Formula; Symmetry; Theory; Result
Pt2TiHfS8; C2/m, #12; r2SCAN; "cell volume 493.1 Å³; number of formula units Z 2; volume per atom 20.55 Å³"
TiCoYI7; C2/m, #12; r²SCAN+U+rVV10; unit-cell volume (Z = 4) 1421 Å³
NbScSr2O6; P4/mmm, #123; PBEsol; unit cell volume (10 atoms) 131.3 Å³
ZnRh2Hf2; Immm, #71; SevenNet-l3i5 (machine-learned potential); "volume of the unit cell 175.6 Å³; number of atoms in the cell 10"